Calculated properties

| formula | case | theory | zero-frequency IPA refractive index n(0) | static birefringence Δn (IPA) |
|---|---|---|---|---|
| PbSb2O6-type CaSb2O6 | gap: G0W0, wavelength: 589, thickness: 500 | r2SCAN with independent particles and G0W0's gap, at long wavelengths | 1.76 | 0.059 |